{"formula": "tetragonal VMgLiF₆", "sg": "#102", "xc": "r²SCAN+U", "mean Li Bader volume [Å^3]": 3.0, "mean Mg Bader volume [Å^3]": 4.5, "mean V Bader volume [Å^3]": 7.8, "mean F Bader volume [Å^3]": 13.6}
{"formula": "RhIrPt2", "sg": "I-4m2", "xc": "r2SCAN", "mean Rh Bader volume [Å^3]": 13.1, "mean Ir Bader volume [Å^3]": 15.0, "mean Pt Bader volume [Å^3]": 15.1}